| formula | method | valence offset (film less substrate) [eV] | conduction offset (film less substrate) [eV] |
|---|---|---|---|
| rhombohedral Ga₂O₃(0001)/Li₂O(111) interface | r²SCAN+rVV10 with HSE06 band edges | -0.01 | -2.05 |